{"formula": "AgInLa2S5", "sg": "Cmc2_1, no. 36", "xc": "r²SCAN", "theoretical least direct gap [eV]": 1.71}
{"formula": "wurtsalt N2ZnZr", "xc": "GW (G₀W₀@r²SCAN)", "theoretical least direct gap [eV]": 3.84, "quasiparticle weight at valence top": 0.77, "quasiparticle weight at conduction bottom": 0.79, "theoretical band gap with spin-orbit coupling [eV]": 3.13, "theoretical least direct gap with spin-orbit coupling [eV]": 3.84}